Simulation summary

| formula | symmetry | case | expt. | method | remark | formation energy per atom [eV/atom] |
|---|---|---|---|---|---|---|
| CsTlTi2O5 | Cm | - | - | HSE06 hybrid DFT | - | -2.54 |
| BeCd₄S₅ | I4̄, no. 82 | - | - | r2SCAN meta-GGA | - | -0.89 |
| Ni₂Se₃S | C2/m, no. 12 | ordering with C2/m symmetry, 42% of pairs unlike | - | rev-vdW-DF2 | - | -0.33 |
| MoRhCu₄ | F4̄3m, no. 216 | - | - | SCAN | - | 0.12 |
| Sc₄Ag₄AlGa₃ | Imm2, no. 44 | - | - | r2SCAN+rVV10 | - | -0.47 |
| hübnerite (MnWO₄) | - | - | formation enthalpy = -1305 kJ/mol, or -2.254 eV/atom (monoclinic, 298 K) | GGA-PBEsol | - | -1.98 |
| Rb₂Cu₃CoF₁₂ | P1̄, no. 2 | - | - | r2SCAN+U | - | -2.19 |
| Sc3InAl2N6 | P3m1 | - | - | r2SCAN+SOC | - | -1.46 |
| CaLaFeCrO₆ | Pc, no. 7 | - | - | r2SCAN+U | - | -2.74 |
| Sr₃Ni₂Zn₂As₄ | P3̄m1, no. 164 | - | - | r2SCAN meta-GGA | - | -0.84 |
| Na2CdUBr8 | P2/m | - | - | r2SCAN+U | - | -1.51 |
| Li2CaAg2Bi2 | R-3m | - | - | HSE06 hybrid DFT | doubtful: it includes the strain energy of another functional's geometry | -0.51 |
| BaAg₃As₂ | C2/m, no. 12 | - | - | r2SCAN meta-GGA | - | -0.48 |
| SnCdSe₂ | P4̄m2, no. 115 | - | - | HSE06 hybrid DFT | - | -0.42 |
| TiTa₃C₄ | Pm3̄m, no. 221 | - | - | r2SCAN meta-GGA | - | -0.81 |
| InPS₄ | I4̄, no. 82 | - | - | r2SCAN meta-GGA | - | -0.49 |